r2SCAN meta-GGA run on orthorhombic AgCNS finished: maximum distance from S to its first-shell neighbors = 1.644 angstrom